{"formula": "Ti2Pt2SnGe", "sg": "Pm", "xc": "hybrid DFT (HSE06)", "computed band gap [eV]": 1.4}
{"formula": "SiP2O7 (silicon pyrophosphate)", "sg": "P21/c", "case": "at 600 K", "xc": "DFT (r2SCAN)", "frequency at which the normalised accumulated lattice thermal conductivity reaches 50% [cm^-1]": 118, "frequency at which the normalised accumulated lattice thermal conductivity reaches 90% [cm^-1]": 381}